Computed values

ordered Hf₀.₅Zr₀.₅C in P4/mmm / r²SCAN / volume of the conventional unit cell 51.13 Å³ / number of atoms in the cell 4 / volume per atom 12.78 Å³
LaRh2Si2C in I4/mmm / MACE-MPA-0 (machine-learned potential) / volume of the conventional unit cell (Z = 2) 197.2 Å³ / volume per atom 16.44 Å³
CIAs in Pmmn / HSE06+D3 / volume of the conventional unit cell (Z = 2) 234.2 Å³
MoW₅ in Cmmm / GGA-PBEsol / volume of the conventional unit cell 187.9 Å³ / number of atoms in the cell 12 / volume per atom 15.66 Å³
CuPtSr₂As₂ in P6̄m2 / BLYP / volume of the conventional unit cell 148.5 Å³ / number of atoms in the cell 6 / volume per atom 24.76 Å³
MgSiF₆ in P312 / r²SCAN0 / volume of the conventional unit cell (Z = 1) 103.2 Å³
Pb₃Ge₂Sn in P3m1 / MACE-MPA-0 (machine-learned potential) (remark: doubtful: it relaxed to a cell whose proportions differ from the given one's by over 8%) / volume of the conventional unit cell (6 atoms) 205.8 Å³
BiNa₂Rb in Fm3̄m / r²SCAN / volume of the conventional unit cell (Z = 4) 513.5 Å³
Sn2GePb in Pmm2 / PET-MAD-S 1.6 (machine-learned potential) / volume of the conventional unit cell 135.5 Å³ / number of atoms in the cell 4
MoC in F4̄3m / PET-OMat-S (machine-learned potential) / volume of the conventional unit cell 102.6 Å³ / number of formula units Z 4
V2Mn3CoSn2 in R3m / GGA-PBEsol / volume of the conventional unit cell (hexagonal axes, Z = 3) 310.9 Å³
Bi₄Pb₇Se₁₃ in C2/m / r²SCAN+D4 / volume of the conventional unit cell 1413 Å³ / number of atoms in the cell 48 / volume per atom 29.44 Å³